Calculated properties

Within r2SCAN+rVV10, C3H12B5NO10 (P-1, no. 2) is found to have a mean electron effective mass of 0.95 m_e.

AsS2 (C2/m, no. 12) (+1% uniaxial strain parallel to [010]) was studied in r2SCAN+D3(BJ), where its mean electron effective mass equals 0.60 m_e.

GeNb2O6 (Cc, no. 9) was studied in r²SCAN, where its mean electron effective mass equals 2.90 m_e.

Ca2NF (Fd-3m, no. 227) was studied in r²SCAN, where its mean electron effective mass equals 0.48 m_e.

Within GGA-PBEsol, LiAgC2 (P-6m2, no. 187) (+1.5% equibiaxial strain in (0001)) is found to have a mean electron effective mass of 0.31 m_e.

Within GGA-PBEsol, Cd5HgZn2S8 (P3m1, no. 156) is found to have a mean electron effective mass of 0.11 m_e.

Mg2Cd2ZnSe5 (I-4m2, no. 119) was studied in MVS, where its mean electron effective mass equals 0.20 m_e.

Within r²SCAN, GdOH (R-3m, no. 166) (+3% equibiaxial strain in (0001), other strain components zero) is found to have a mean electron effective mass of 1.07 m_e.

Cs2BaCu2H6 (C2/m, no. 12) was studied in r²SCAN, where its mean electron effective mass equals 0.85 m_e.

Within GGA-PBEsol, Rb2GaScO4 (P2/m, no. 10) is found to have a mean electron effective mass of 0.34 m_e.

Within r²SCAN, Ba2Mg4SbAsBi2 (Cm) (remark: doubtful) is found to have a mean electron effective mass of 0.35 m_e.

Within r²SCAN, BaAgAlF6 (P312, no. 149) is found to have a mean electron effective mass of 0.63 m_e.